Zr5NbRu4 (space group P4/mmm) by r2SCAN → ΔE_hull 26 meV atom⁻¹, cohesive energy (E_coh) 6.56 eV per atom, N(EF) 0.45 per eV per atom, band-structure Sommerfeld coefficient γ_band 10.7 mJ/(mol K²), ρ 8.83 g cm⁻³